Simulation summary

divanadium pentoxide (space group I4/mmm) | PET-OMat-S (machine-learned potential) | conventional cell volume 1373 Å³ | number of atoms in the cell 112
Li3YBi2 (space group P-3m1) | r2SCAN+rVV10 | unit-cell volume (Z = 1) 134.3 Å³
Sb3PS2Se4 (space group Cm) | r2SCAN+D3(BJ) (remark: doubtful: it relaxed to a cell whose proportions differ from the given one's by over 8%) | cell volume 537.7 Å³ | number of atoms in the cell 20
Cr2MoRh6Pt3 (space group C2/m) | HSE | unit cell volume (Z = 2) 336.8 Å³ | volume per atom 14.03 Å³
ordered Cd0.25Mg0.75Se0.25S0.75 (space group Pmm2) | GGA-PBEsol | unit-cell volume 191.0 Å³ | number of atoms in the cell 8 | volume per atom 23.87 Å³
Na5BiF8 (space group C2/m) | r²SCAN | cell volume 435.7 Å³ | number of atoms in the cell 28
ordered Cd0.25Hg0.5Zn0.25S (space group Amm2) | Stillinger-Weber (force field) | unit cell volume (16 atoms) 378.5 Å³ | volume per atom 23.66 Å³
Co2AlGe2 (space group P-3m1) | DFT-LDA | volume of the unit cell (Z = 1) 64.19 Å³
CdZnSe2 (space group P6_3mc) | Stillinger-Weber (force field) | volume of the conventional unit cell 200.5 Å³ | number of formula units Z 2
Ga3P2As (space group I-4m2) | GFN1-xTB (tight binding) | unit-cell volume 275.4 Å³ | number of atoms in the cell 12 | volume per atom 22.95 Å³
SrHfRu4Si4 (space group C2/m) | GGA-PBEsol | cell volume V (20 atoms) 323.0 Å³
HfMnGa (space group I4mm) | MACE-MPA-0 (machine-learned potential) (remark: doubtful: it relaxed to a cell whose proportions differ from the given one's by over 8%) | unit-cell volume (Z = 2) 97.70 Å³
GaSnSe (space group R-3m) | r2SCAN+rVV10 | conventional cell volume (hexagonal axes) 506.5 Å³ | number of atoms in the cell 18 | volume per atom 28.14 Å³
InGa3P3Sb (space group P3m1) | sX-LDA | cell volume 185.6 Å³ | number of formula units Z 1
CsSiSe3 (space group P-1) | r²SCAN | unit cell volume (10 atoms) 337.1 Å³
NaTl-type lithium aluminide | rev-vdW-DF2 | unit cell volume 256.8 Å³ | number of formula units Z 8
Si3Al5 (space group Cmmm) | GGA-PBEsol | conventional cell volume (Z = 2) 244.6 Å³ | volume per atom 15.29 Å³
TlInSb2O8 (space group Imm2) | r2SCAN+rVV10 | cell volume (24 atoms) 300.5 Å³ | volume per atom 12.52 Å³
amminetrihydridoboron (space group Pmn2_1) | r2SCAN+rVV10 | unit cell volume (Z = 2) 121.8 Å³ | volume per atom 7.610 Å³
HfGeSi2O8 (space group P2) | r²SCAN | unit-cell volume (12 atoms) 122.8 Å³
Sc4Rh7As6 (space group Im-3m) | r²SCAN | cell volume V 539.6 Å³ | number of formula units Z 2
delafossite PdCoO2 | CHGNet 0.3.0 (machine-learned potential) | unit cell volume (hexagonal axes) 129.2 Å³ | number of atoms in the cell 12
Sr3Ca3SeTeS4 (space group C2) | r²SCAN | conventional cell volume 1320 Å³ | number of formula units Z 4 | volume per atom 27.49 Å³
Zr2CN (space group Pm) | GGA-PBEsol | volume of the unit cell 196.5 Å³ | number of atoms in the cell 16